- cubic ordered Ga0.875Al0.125 (#225): DFT-r2SCAN energy above hull 140 meV/atom, cohesive energy 2.79 eV/atom, states at Fermi level 0.42 per eV per atom, unenhanced Sommerfeld coefficient 0.98 mJ/(mol K²), density 6.10 g/cm³
- monoclinic MoTbO4Cl (#12): DFT-r2SCAN isochoric heat capacity (50 K) 34.3 J/(mol K), isochoric heat capacity (100 K) 77.0 J/(mol K), isochoric heat capacity (200 K) 119.0 J/(mol K), isochoric heat capacity (298 K) 137.9 J/(mol K), isochoric heat capacity (600 K) 161.0 J/(mol K), isochoric heat capacity (1000 K) 169.4 J/(mol K)
- HgSn3SbAs (P21/m): r²SCAN+rVV10, harmonic, at constant volume harmonic heat capacity at 298 K by r2SCAN 147.0 J/(mol K)
- D022 VPd3 (I4/mmm): PBEsol+DMFT electronic heat capacity coefficient γ 16.224 mJ/(mol K²)